Task: estimate the r²SCAN result for a (001)-oriented surface of tetragonal inverse spinel Mg2SnO4 (remark: may be polar).
Answer: specific surface energy 2.03 J/m2

Task: estimate the r2SCAN+rVV10 result for the (01-15) surface of Ca3MgTe4 (R-3m).
Answer: specific surface energy 0.53 J/m2

Q: What does r²SCAN give for a (100)-oriented surface of intermetallic RuGa2Al (P42/mnm)?
A: The specific surface energy is 1.53 J/m2.

Q: What does r²SCAN give for a (011)-oriented surface of Ir4Si3As (Pm)?
A: The specific surface energy is 1.58 J/m2.